Computed values

## RhPt6Sn (P4/mmm, tetragonal)
r2SCAN results
energy above hull: 51 meV/atom
cohesive energy: 5.51 eV/atom
states at Fermi level: 0.97 per eV per atom
unenhanced Sommerfeld coefficient: 18.32 mJ/(mol K²)
density: 18.44 g/cm³
formation energy with spin-orbit coupling: -0.140 eV/atom

## Ba6MgAl (I4/mmm, tetragonal)
r2SCAN results
energy above hull: 24 meV/atom
cohesive energy: 2.25 eV/atom
states at Fermi level: 0.58 per eV per atom
unenhanced Sommerfeld coefficient: 10.96 mJ/(mol K²)
density: 3.44 g/cm³

## FeCoAl2 (P4/mmm, tetragonal), P4/mmm-ordered, unlike-pair fraction 67%
PBEsol+DMFT results
electronic heat capacity coefficient γ: 17.104 mJ/(mol K²)

## ordered Hf2Sn0.5Si0.5 (P4/mcc, tetragonal)
r2SCAN results
energy above hull: 61 meV/atom
cohesive energy: 6.11 eV/atom
states at Fermi level: 0.37 per eV per atom
unenhanced Sommerfeld coefficient: 2.58 mJ/(mol K²)
density: 11.73 g/cm³
formation energy with spin-orbit coupling: -0.551 eV/atom

## scheelite-type hafnium silicate (HfSiO4)
r2SCAN results
vibrational entropy (50 K): 3.6 J/(mol K)
vibrational entropy (100 K): 15.6 J/(mol K)
vibrational entropy (200 K): 50.4 J/(mol K)
vibrational entropy (298 K): 84.0 J/(mol K)
vibrational entropy (600 K): 165.6 J/(mol K)
vibrational entropy (1000 K): 235.8 J/(mol K)

## Bi3InTe4 (I4/mmm, tetragonal)
r2SCAN+rVV10 results
energy above hull: 108 meV/atom
cohesive energy: 2.71 eV/atom
states at Fermi level: 0.49 per eV per atom
unenhanced Sommerfeld coefficient: 9.28 mJ/(mol K²)
density: 7.92 g/cm³
formation energy with spin-orbit coupling: -0.174 eV/atom

## TaMo6 (R-3, rhombohedral)
r2SCAN results
energy above hull: 22 meV/atom
cohesive energy: 6.02 eV/atom
states at Fermi level: 0.49 per eV per atom
unenhanced Sommerfeld coefficient: 8.12 mJ/(mol K²)
density: 11.27 g/cm³
formation energy with spin-orbit coupling: -0.062 eV/atom

## Cu2Au3 (Immm, orthorhombic)
r2SCAN results
energy above hull: 6 meV/atom
cohesive energy: 3.66 eV/atom
states at Fermi level: 0.27 per eV per atom
unenhanced Sommerfeld coefficient: 3.25 mJ/(mol K²)
density: 15.71 g/cm³
formation energy with spin-orbit coupling: -0.052 eV/atom